Simulation summary

Nb<sub>5</sub>Cu<sub>4</sub>Si<sub>4</sub> (110) (space group I4/m, tetragonal) | r2SCAN | surface energy: 2.1 J/m²
Zn2InSbO6 (space group R3) | r2SCAN | distance to the next valence band: 0.00 eV
Ba<sub>2</sub>YbIrO<sub>6</sub> (space group Fm-3m, cubic), temperature: 300 K | r2SCAN | median free path (heat carriers): 17 nm | median speed (heat carriers): 2.3 km/s | median lifetime (heat carriers): 8.2 ps
Sn<sub>3</sub>Bi<sub>4</sub> (space group P-43m, cubic) | r²SCAN+rVV10 shifted to the HSE06 gap | direct absorption at 589 nm: 55 per μm | efficiency of an ideal solar cell 0.5 μm thick by direct absorption: 3.1 %